Computed values

r2SCAN+rVV10 predicts that orthorhombic Cs₃Lu₅Sb₆ [F222, #22] has a cell volume (Z = 4) of 2324 Å³.
PET-OMAD-S (machine-learned potential) gives hexagonal BN (boron nitride) [P6₃/mmc, #194] a cell volume of 21.01 Å³, a number of formula units Z of 2 and a volume per atom of 5.254 Å³.
GGA-PBEsol gives orthorhombic CdZn₃S₄ [Amm2, #38] a cell volume of 328.2 Å³ and a number of formula units Z of 2.
HSE06 gives beta-scandium oxyhydroxide a cell volume of 75.68 Å³ and a number of formula units Z of 2.